Within r2SCAN, the (111) surface of tetragonal dichromium boride (treated as non-magnetic) is found to have a work function φ of 4.40 eV. As measured, Cr2B (phase not stated) has a work function of 2.58 eV (298 K). CuBiCaSe$_{3}$ in P2$_{1}$/m was studied in HSE06, where its calculated bandgap energy equals 1.70 eV. Within r2SCAN+rVV10, Pm$\bar{3}$m HoMg (100)/P$\bar{4}$2$_{1}$m AgYTe$_{2}$ (100) (remark: this method failed a lab check: work of separation) is found to have a W$_{sep}$ of 1.90 J m⁻². Within r2SCAN+rVV10, UAuTlSe$_{3}$ in Cmcm is found to have an n-type DOS effective mass of 2.0 m_e, an effective density of states in the conduction band at 300 K of 7e+19 cm^-3, an energy distance to the next-lowest conduction band with the same spin orientation of 0.15 eV, an E$_{CBM}$(opposite spin) − E$_{CBM}$ of 0.97 eV, a hole eff. mass of 2.5 m_e and a m$_{h}$* (DOS) of 1.7 m_e. Within r2SCAN, AuPdRhTi in Pmmm is found to have a N_3d(E$_{F}$) of Ti in states/(eV·Ti atom) of 0.48, a N_4d(E$_{F}$) of Rh in states/(eV·Rh atom) of 0.077, a N_4d(E$_{F}$) of Pd in states/(eV·Pd atom) of 0.054 and a N_5d(E$_{F}$) of Au in states/(eV·Au atom) of 0.026. TiZrZn2 in Fm-3m was studied in HSE06, where its formation energy from the elements equals -0.22 eV atom⁻¹. AuPt$_{2}$Te$_{3}$ in P$\bar{3}$m1 was studied in r2SCAN, where its spectral extent of optical hyperbolicity equals 0.00 eV and its mean ε2 over 800–2500 nm (interband only, no Drude term) equals 35. a Ccce AuSn$_{4}$ (001)/Pbam Ca$_{2}$SnO$_{4}$ (010) Schottky contact was studied in r2SCAN+rVV10 with HSE06 band edges (remark: this method failed a lab check: a barrier's change between two metals on one substrate), where its barrier height Φ$_{Bn}$ equals 1.60 eV and its barrier height Φ$_{Bp}$ equals 2.88 eV. Within PBEsol, Co$_{3}$Ni$_{2}$Pt in P4/mmm (remark: without LO-TO splitting) is found to have a maximum zone-center phonon frequency (no LO-TO splitting) of 272 cm⁻¹. Within r2SCAN, the (010) surface of S-Al$_{2}$CuMg (outermost layer Mg, subsurface 2 Al) is found to have a work function φ of 3.60 eV. Pa$_{2}$Tl$_{3}$LiTe$_{6}$ in C2/m was studied in r2SCAN+rVV10, where its mean atomic volume equals 34.5 A^3/atom. ordered CaCd$_{0.25}$Hg$_{0.75}$Ge in I$\bar{4}$2m was studied in PET-OMat-S (machine-learned potential), where its polycrystalline shear wave velocity equals 1.865 km s⁻¹ and its Θ$_{D}$ (elastic) equals 213.0 K.